Tl2BaF4 (thallium barium fluoride) (#139)
functional: DFT-PBE
net spin moment: 0.00 μ_B/atom

Th-Cd compound ThCd3 (#194)
functional: DFT-r2SCAN
net spin moment: 0.00 μ_B/atom

RbMgF3 (R-3)
functional: r2SCANh
net spin moment: 0.00 μ_B/atom

SiAs2O5 (#18)
functional: DFT-PBE
net spin moment: 0.00 μ_B/atom